Calculated properties

crystal; space group; case; method; result
Tl2B2Se7; C2/c; temp. 600 K; r2SCAN+rVV10; "third-order anharmonic force in classically sampled thermal configurations as a percent of the harmonic force 25; percentage contribution of four-phonon processes to the scattering of heat-carrying phonons 23; coherence contribution to lattice thermal conductivity in percent 43"
coesite (SiO2); -; temp. 600 K; r²SCAN; "third-order anharmonic force in classically sampled thermal configurations as a percent of the harmonic force 18; percentage contribution of four-phonon processes to the scattering of heat-carrying phonons 26; coherence contribution to lattice thermal conductivity in percent 23"
Sr6Te3SeS2; C2/m; temp. 300 K; r2SCAN+rVV10; "third-order anharmonic force in classically sampled thermal configurations as a percent of the harmonic force 18; percentage contribution of four-phonon processes to the scattering of heat-carrying phonons 8; coherence contribution to lattice thermal conductivity in percent 5"
CoO; R-3m; temp. 600 K; r2SCAN+U; "third-order anharmonic force in classically sampled thermal configurations as a percent of the harmonic force 26; percentage contribution of four-phonon processes to the scattering of heat-carrying phonons 16; coherence contribution to lattice thermal conductivity in percent 4"
SrHf4(PO4)6; R-3; temp. 300 K; r²SCAN; third-order anharmonic force in classically sampled thermal configurations as a percent of the harmonic force 12
Cu2InGaSe4; I-4; temp. 300 K; r²SCAN; "third-order anharmonic force in classically sampled thermal configurations as a percent of the harmonic force 22; percentage contribution of four-phonon processes to the scattering of heat-carrying phonons 15; coherence contribution to lattice thermal conductivity in percent 2"
NaCdVO4; Cmcm; at 300 K; r²SCAN; "third-order anharmonic force in classically sampled thermal configurations as a percent of the harmonic force 16; percentage contribution of four-phonon processes to the scattering of heat-carrying phonons 22; coherence contribution to lattice thermal conductivity in percent 19"